Computed values

Crystal & Symmetry & System & Theory & Remark & Result & measured \\
\hline
Ca$_{3}$Cu$_{2}$Br$_{8}$ (calcium copper bromide) & No. 12 & - & hybrid DFT (HSE06) & - & calculated minimum direct band gap 4.11 eV; calculated band-gap energy (incl. SOC) 4.06 eV & - \\
Ti-W compound TiW$_{3}$ & No. 225 & - & DFT (r2SCAN) & - & σ$_{abs}$/V for a small spherical nanoparticle in water at λ = 400–700 nm 12 μm²/μm³; σ$_{abs}$/V for a small spherical nanoparticle in water at λ = 700–1350 nm 5.2 μm²/μm³ & - \\
LiMn(PO$_{4}$)$_{2}$ & No. 2 & - & hybrid DFT (HSE06) & - & calculated VBM–CBM gap 2.20 eV & - \\
Na3LaNd2Te6 & C2/m & - & DFT (r2SCAN) & - & Na rms vibrational amplitude per axis at 0 K 7.8 pm; Na rms vibrational amplitude per axis at 300 K 16.0 pm; Te rms vibrational amplitude per axis at 0 K 4.1 pm; Te rms vibrational amplitude per axis at 300 K 11.0 pm; La rms vibrational amplitude per axis at 0 K 3.9 pm; La rms vibrational amplitude per axis at 300 K 10.9 pm & - \\
Hf-Ru-Pd compound Hf$_{4}$Ru$_{3}$Pd & No. 47 & 99Ru Mössbauer resonance & DFT (r2SCAN) & - & ⟨δ⟩ relative to Ru metal -0.05 mm/s & - \\
La$_{2}$O$_{2}$(CO$_{3}$) & No. 63 & - & DFT (r2SCAN) & - & ΔH$_{f}$ -3.03 eV per atom & - \\
monoclinic HfO2 & P21/c & - & DFT (r2SCAN) & - & percentage of the positive CTE contribution offset by negative-Grüneisen modes at 300 K (r2SCAN) 0.00 %; fully quasi-harmonic mean linear thermal expansivity at T = 300 K computed with r2SCAN 5.8 ppm/K; largest principal thermal expansion coefficient at 300 K calculated with r2SCAN 10.7 ppm/K; lowest linear thermal expansion coefficient in any direction at 300 K (r2SCAN) 1.9 ppm/K; minimum axial CTE at 300 K (r2SCAN) 1.9 ppm/K & linear thermal expansion coefficient 5.85 10⁻⁶/K (monoclinic, baddeleyite type) \\
Y$_{2}$PdGe$_{6}$ (yttrium palladium germanide) & No. 38 & - & DFT (r2SCAN) & - & average Bader volume of Y 15.8 Å3; average Bader volume of Pd 20.0 Å3; average Bader volume of Ge 21.4 Å3 & - \\
SrAl$_{2}$S$_{4}$ (strontium aluminum sulfide) & No. 70 & - & DFT (r2SCAN) & - & E(VB) − E(VB−1) 0.00 eV & - \\
Cd$_{4}$ZnS$_{3}$Se$_{2}$ & No. 160 & - & PET-OMAD-S (machine-learned potential) & - & c$_{44}$ 15.03 GPa; ν$_{VRH}$ 0.362; speed of sound (longitudinal, polycrystalline) 4.004 km s⁻¹; polycrystalline transverse sound velocity 1.864 km s⁻¹; Θ$_{D}$ (elastic) 214.0 K & - \\
Ba4SeS3 & Cmmm & K on Ba's site, site 4g at 0.24 0 0, in the growth that favours it most & r2SCAN+rVV10 with HSE06 band edges & further charges may be stable & defect formation energy of the +1 charge state for E$_{F}$ at the valence band edge 1.53 eV; defect formation energy of the 0 charge state for E$_{F}$ at the valence band edge 0.91 eV; defect formation energy of the -1 charge state for E$_{F}$ at the valence band edge 1.45 eV & - \\
In-Pt-Ag compound In$_{2}$PtAg & No. 123 & - & DFT (r2SCAN) & - & D(E) averaged from about 0.2 eV below to about 0.2 eV above E$_{F}$ 0.275 states/eV per atom; Drude plasma energy ħω_p averaged over directions 6.878 eV; in-plane Drude plasma frequency 6.747 eV; ħω_p,c 7.134 eV; bulk resistivity × MFP, directional mean 12.64 10⁻¹⁶ Ω m²; basal-plane resistivity scaling figure of merit (ρ$_{0λ}$) 13.24 10⁻¹⁶ Ω m² & - \\
Sr$_{12}$Co$_{10}$O$_{27}$ (strontium cobalt oxide) & No. 1 & - & DFT (r2SCAN) & - & Weiss temperature -350 K & - \\
Pd5Cu6Au & Cmmm & - & DFT (r2SCAN) & - & σ$_{abs}$/V for a small spherical nanoparticle in water at λ = 400–700 nm 20 μm²/μm³; σ$_{abs}$/V for a small spherical nanoparticle in water at λ = 700–1350 nm 4.6 μm²/μm³ & - \\
LiHfIrSi (lithium hafnium iridium silicide) & No. 216 & - & DFT (r2SCAN) & - & volume per atom 14.5 Å³/atom & - \\
GeSiS$_{4}$ & No. 82 & sulfur antisite on the germanium site (SGe) & r2SCAN with HSE06 band edges & - & charge-state transition level (−1/−2) referenced to the VBM 2.69 eV; charge-state transition level (−1/−2) under the CBM 0.89 eV & - \\